Simulation summary

cubic Fr$_2$KGdI$_6$ (Fm$\bar{3}$m, #225)
functional: r2SCAN+rVV10 shifted to the HSE06 gap
refractive index at long wavelengths: 1.80
electronic permittivity: 3.23
refractive index at 589 nm: 1.84
Abbe number: 26
onset of direct absorption at 1 per μm: 4.19 eV
calculated onset above band gap: 0.07 eV

tetragonal Au$_5$ZnSb (P4/mmm, #123)
functional: r²SCAN
electrons per atom (filled shells, Sb 5p): 3.5
band centre from the Fermi level (filled shells, Sb 5p): -3.67 eV

chalcopyrite-type CuPN$_2$, electrons as charge carriers
functional: PBEsol on HSE06 bands + SOC
drift mobility at 300 K (a): 740 cm²/(V s)
drift mobility at 300 K (c): 620 cm²/(V s)

amorphous La$_2$O$_3$, interstitial Cu
functional: HSE06
remark: this method missed its lab check; a learned potential made the glass; often inside a band
standard deviation over sites of the vertical level above valence band (charge +1 to +2): 0.52 eV

hexagonal gallium(II) sulfide (P$\bar{6}$m2, #187), valence-band holes
functional: r2SCAN + SOC
Seebeck coefficient at 600 K (doping 1e+18 per cm³): 578 μV/K
Seebeck coefficient at 600 K (doping 1e+19 per cm³): 380 μV/K
Seebeck coefficient at 600 K (doping 1e+20 per cm³): 188 μV/K

triclinic Na$_4$SeO$_5$ (P$\bar{1}$, #2)
functional: r²SCAN
gap slope with pressure: 37.7 meV/GPa
calculated gap slope with log volume: -2.02 eV
calculated least direct gap slope with log volume: -2.10 eV
hydrostatic bulk modulus: 53.4 GPa

tetragonal bismuth pentafluoride(100) (I4/m, #87), top layer F, then F
functional: r2SCAN+rVV10
surface energy: 0.18 J/m2

triclinic La$_3$Sc$_2$AlO$_9$ (P$\bar{1}$, #2)
functional: HSE06
calculated band gap: 5.91 eV

monoclinic Dy$_2$OS$_2$ (P2$_1$/c, #14), O vacancy defect
functional: r2SCAN with HSE06 band edges
remark: further charges may be stable
unpaired electrons (charge +2): 0.00
unpaired electrons (charge +1): 1
unpaired electrons (charge 0): 0.00

rhombohedral HgCd$_4$Te$_5$ (R3m, #160)
functional: r2SCAN+rVV10
density: 6.18 g/cm³
energy above competing phases: 2 meV/atom
cohesive energy: 2.30 eV/atom

AgHg2AlS4 (Ama2)
functional: HSE06
volume: 24.0 Å³/atom

monoclinic Fe$_2$Au$_6$Cu (C2/m, #12)
functional: LDA
density of states within about 0.2 eV of the Fermi level: 0.945 states/eV per atom
spin polarisation near the Fermi level: -70.00 %
largest spin moment on one atom: 2.899 μB